Simulation summary

[DFT (r2SCAN)] Pt6Co7 (R-3m, No. 166): crystallographic density D_x = 15.48 g/cm^3, formation energy ΔE_cp relative to the most competing phases = 39 meV/atom, cohesive energy (E_coh) = 5.26 eV/atom, DOS(E_F) = 0.74 per eV per atom
[DFT (r2SCAN)] HfCu (Cmcm): crystallographic density D_x = 11.99 g/cm^3, formation energy ΔE_cp relative to the most competing phases = 54 meV/atom, cohesive energy (E_coh) = 5.29 eV/atom, DOS(E_F) = 0.88 per eV per atom
[a learned potential] amorphous Y2O3-doped SiO2 (21.2 mol% Y2O3): dens. = 3.287 g/cm^3, atomic density (N) = 71.150 atoms/nm³, mean cation coordination number = 4.872
[DFT (r2SCAN)] rutile GeO2: crystallographic density D_x = 6.22 g/cm^3, cohesive energy (E_coh) = 5.00 eV/atom [expt.: density = 6.28 g/cm³ (tetragonal, single crystal), cohesive energy = 4.9919 eV per atom (tetragonal, 0 K)]
[DFT (r2SCAN)] Ba2SnS4 (P21/c): crystallographic density D_x = 4.21 g/cm^3, formation energy ΔE_cp relative to the most competing phases = -7 meV/atom, cohesive energy (E_coh) = 4.42 eV/atom [expt.: density = 4.24 g/cm³ (α, monoclinic, calculated from lattice parameters, X-ray)]
[r²SCAN+rVV10] Mg2Rb3BrCl6 (P4/mmm, No. 123): crystallographic density D_x = 3.00 g/cm^3, formation energy ΔE_cp relative to the most competing phases = 29 meV/atom, cohesive energy (E_coh) = 3.50 eV/atom
[r²SCAN+rVV10] a-HfO2-SiO2-Al2O3 (38.3 mol% SiO2 and 9.3 mol% Al2O3, balance HfO2) (remark: a learned potential made the glass): dens. = 5.942 g/cm^3, elastic modulus = 113.139 GPa, mean cation coordination number = 5.198, average bond length d_avg = 1.937 Å, formation energy = -3.345 eV/atom
[DFT (r2SCAN)] Mg3HfZr2Ni3 (Amm2): crystallographic density D_x = 6.586 g/cm^3, average nearest-neighbor distance = 2.629 Å, unit-cell parameter a = 3.508 Å, lattice parameter b = 12.27 Å, c-axis lattice parameter = 7.145 Å, average distance between Zr and its 11 nearest neighbours = 2.950 Å
[DFT (r2SCAN)] TaSe (R-3m): crystallographic density D_x = 9.86 g/cm^3, formation energy ΔE_cp relative to the most competing phases = 62 meV/atom, cohesive energy (E_coh) = 5.90 eV/atom, DOS(E_F) = 0.34 per eV per atom
[DFT (r2SCAN)] Nb6Ta3LaSr3Te3O36 (P-3m1, No. 164): crystallographic density D_x = 5.67 g/cm^3, formation energy ΔE_cp relative to the most competing phases = 141 meV/atom, cohesive energy (E_coh) = 6.01 eV/atom
[DFT (r2SCAN)] Ru2CuO6 (P42/mnm, No. 136): crystallographic density D_x = 6.43 g/cm^3
[r²SCAN+rVV10] MgC (P42/mnm, No. 136): crystallographic density D_x = 2.09 g/cm^3, formation energy ΔE_cp relative to the most competing phases = 330 meV/atom, cohesive energy (E_coh) = 4.43 eV/atom, DOS(E_F) = 0.27 per eV per atom
[DFT (r2SCAN)] Sn2Sc (Cmcm, No. 63): crystallographic density D_x = 6.624 g/cm^3, average nearest-neighbor distance = 2.993 Å, unit-cell parameter a = 4.239 Å, lattice parameter b = 15.79 Å, c-axis lattice parameter = 4.231 Å, average Sn-site bond length (8 nearest neighbors) = 3.092 Å
[r²SCAN+rVV10] Nb3Er3Sr4Ba2O18 (P-3, No. 147), no spin: crystallographic density D_x = 6.62 g/cm^3
[DFT (r2SCAN)] Cd4S3Se (I4/mmm, No. 139): crystallographic density D_x = 6.188 g/cm^3, average nearest-neighbor distance = 2.727 Å, unit-cell parameter a = 5.517 Å, c-axis lattice parameter = 11.02 Å, average Cd-site bond length (6 nearest neighbors) = 2.757 Å
[r²SCAN+rVV10] a-Al0.55Y0.24Si0.21O0.74N0.58 (remark: a learned potential made the glass): dens. = 3.641 g/cm^3, elastic modulus = 148.062 GPa, mean cation coordination number = 4.613, average bond length d_avg = 1.981 Å, formation energy = -2.442 eV/atom